DFT results

At the r²SCAN level, Zr2Si (zirconium silicide) in I4/mcm (species: O2) shows an energy liberated on incorporation of O2 of 10.98 eV per molecule and an O2 uptake by weight in the first reaction step of 3.8 %.